Simulation summary

Hf3NbGa2 [Cmmm]
functional: r2SCAN
unscreened plasma energy of free electrons: 3.43 eV
least unscreened plasma energy over polarisations: 2.90 eV
lowest plasmon: 17.30 eV
sunlight absorbed by an opaque piece: 44 %
daylight through a 10 nm film: 21 %
width of hyperbolic range: 0.00 eV

ordered Ge0.25Si0.75C [I-42m], substitutional boron on the carbon site (BC)
functional: the study of a defect (r²SCAN+rVV10, against HSE06's band edges, with one trapped carrier's self-interaction removed)
defect's formation energy in mid-gap, under the growth that favours it: 2.06 eV